Compound & Space group & Theory & Frohlich binding (hole) [meV] & Frohlich binding (electron) [meV] \\
\hline
Mg6SeS5 & C2/m & DFT-r2SCAN & 119 & 64 \\
beta-tantalum oxynitride & - & DFT-r2SCAN & 128 & 91 \\
monoclinic Ga2S3 & Cc & DFT-r2SCAN & 70 & 28 \\
Sc2GeTe4 & C2/m & DFT-r2SCAN & 19 & 14 \\